With HSE06, we obtain for CdIn3AsTe4 (space group P1, triclinic) an energy of formation of -0.5 eV/atom.

With r2SCANh, we obtain for an Ir dopant on a Co site (Ir_Co) in AgCoF4 (space group Cmmm, orthorhombic) (1-in-4 replacement) (remark: not the ground state) a net spin moment of the cell of 12 μB and a largest spin moment on one atom of 3.229 μB.

With G0W0 from HSE06, we obtain for InNb3O9 (space group P21, monoclinic) a least direct gap by G0W0 from HSE06 of 4.97 eV and an excess of the least direct gap over the band gap by G0W0 from HSE06 of 0.16 eV.

With r²SCAN, we obtain for epsilon-tungsten hemicarbide (600 K) a cubic forces at classical thermal displacements percent of harmonic of 19, a four phonon percent of heat carrying phonons scattering of 14 and a tunnelling percent of conductivity of 2.